DFT results

Within r2SCAN, the (10-10) surface plane of Al3La9O2 (#164) (outermost layer a half layer of LaAl, subsurface 2 La) is found to have a work function of 2.85 eV. Within r2SCAN, AgZn2Zr3 (#123) (biaxially strained by +0.8% in the (001) plane) is found to have a lowest optical phonon at the zone centre (negative if imaginary) of 81.66 cm⁻¹. Within r²SCAN with spin–orbit coupling, holes in K2PbCr2O8 (R-3m) (remark: The holes are so heavy that they may hop rather than move in bands, which the calculation assumes) is found to have a highest power factor over relaxation time (300 K) of 17 ×10¹⁰ W/(m K² s), a highest power factor over relaxation time (600 K) of 19 ×10¹⁰ W/(m K² s) and a highest power factor over relaxation time (900 K) of 18 ×10¹⁰ W/(m K² s). Y5ZrAs6 (C2/m) was studied in r2SCAN, where its states at the Fermi level per eV per atom of its element (Y 4d) equals 0.23, its states at the Fermi level per eV per atom of its element (Zr 4d) equals 0.53, its states at the Fermi level per eV per atom of its element (As 4s) equals 0.001 and its states at the Fermi level per eV per atom of its element (As 4p) equals 0.066. Within r²SCAN+rVV10, Ba2CoIr (#160) is found to have a plasma frequency of 2.24 eV, a rms Fermi velocity of 3.58 ×10⁵ m/s, a resistivity times mean free path of 39.2 ×10⁻¹⁶ Ω m², a lowest plasma frequency of 1.90 eV, a highest plasma frequency of 2.39 eV and a resistivity times mean free path along best axis of 33.6 ×10⁻¹⁶ Ω m². PdSb2U (#129) was studied in PBEsol, where its volume equals 21.8 Å³ per atom. Ba3P2O2Se6 (P-3m1) was studied in GW (G₀W₀@PBEsol), where its calculated band gap equals 2.42 eV. Ni3Sn4Th3 (#220) was studied in r2SCAN, where its electrons per atom (filled shells, Sn 5s) equals 1.4, its band centre from the Fermi level (filled shells, Sn 5s) equals -7.36 eV, its electrons per atom (filled shells, Sn 5p) equals 2.7 and its band centre from the Fermi level (filled shells, Sn 5p) equals -2.31 eV. I6Mg2Ni (#162) was studied in r²SCAN+U+rVV10, where its mean Bader basin volume (Mg) equals 6.4 Å³, its mean Bader basin volume (Ni) equals 12.8 Å³ and its mean Bader basin volume (I) equals 45.1 Å³. Ba2MgO6Sb (#225) was studied in r2SCAN, where its unscreened plasma energy of free electrons equals 1.65 eV, its lowest plasmon equals 1.08 eV, its width of clear window above plasmon equals 0.00 eV, its sunlight absorbed by an opaque piece equals 84 %, its daylight through a 10 nm film equals 98 % and its mean interband ε2 from 800 to 2500 nm equals 2.6. Ba2Bi2CuF14Zn (#15) was studied in r²SCAN+U, where its mean Bader charge (Ba) equals 1.76 e, its mean Bader charge (Bi) equals 2.24 e, its mean Bader charge (Cu) equals 1.42 e, its mean Bader charge (Zn) equals 1.50 e and its mean Bader charge (F) equals -0.78 e. (SiO2)0.857(Al2O3)0.143 glass was studied in r2SCAN (remark: a learned potential made the glass), where its formation energy equals -2.933 eV/atom. Mo3P (#121) was studied in r2SCAN, where its interband ε2 (3 eV) equals 23 and its interband ε2 (5 eV) equals 12. Cs3NaCd2F9 (P-3m1) was studied in r2SCAN, where its net magnetic moment equals 0.07 μB per atom. La2Cu2Sn (Cmmm) was studied in r2SCAN, where its elastic constant (C44) equals 28.1 GPa, its elastic constant (C55) equals 16.6 GPa and its elastic constant (C66) equals 33.7 GPa. CrNi7 (Fm-3m) was studied in r2SCAN, where its shear modulus equals 103 GPa, its Young's modulus equals 263 GPa, its Poisson ratio equals 0.28, its density equals 8.89 g/cm³, its hydrostatic bulk modulus equals 202 GPa and its universal anisotropy index equals 0.90. Within a dielectric-dependent hybrid with spin–orbit coupling, PbHfO3/LaYO3 on LaIn0.75Y0.25O3(001) is found to have a hole barrier from the first layer into the second of 0.723 eV, a calculated first layer's gap of 3.096 eV and a calculated second layer's gap of 6.886 eV. Within r²SCAN with HSE06 band edges, Na vacancy in NaErS2 (R-3m) (remark: further charges may be stable) is found to have a unpaired electrons (charge +1) of 0.00, a unpaired electrons (charge 0) of 1 and a unpaired electrons (charge -1) of 0.00. Within r2SCAN, SiYZn3 (#107) is found to have a resistivity times mean free path along worst axis of 41.1 ×10⁻¹⁶ Ω m². AcBiCd2O6 (#146) was studied in r2SCAN, where its energy above hull equals 38 meV/atom, its cohesive energy equals 4.26 eV/atom, its density equals 8.25 g/cm³ and its formation energy with spin-orbit coupling equals -1.717 eV/atom. Within r²SCAN+rVV10, AgSb4 (P21/c) is found to have a nearest neighbours (Ag–Sb) of 2.82 Å and a nearest neighbours (Sb–Sb) of 2.85 Å. Within r²SCAN+U, Ba2CoLa2O12Te2 (#148) (for T = 300 K) is found to have a lattice thermal conductivity within one 100 nm grain (a) of 2.0 W/(m K), a lattice thermal conductivity within one 100 nm grain (b) of 2.0 W/(m K) and a lattice thermal conductivity within one 100 nm grain (c) of 1.6 W/(m K). PbGe3Te4 (R3m) (at 3 GPa) was studied in QSGW+BSE, where its median energy of the optical transitions equals 1.899 eV. Br4FrTl3 (#65) was studied in r²SCAN with spin–orbit coupling, where its valence spin splitting equals 0.00 meV, its valence spin splitting coefficient α equals 0.00 eV Å, its conduction spin splitting equals 0.00 meV and its conduction spin splitting coefficient α equals 0.00 eV Å.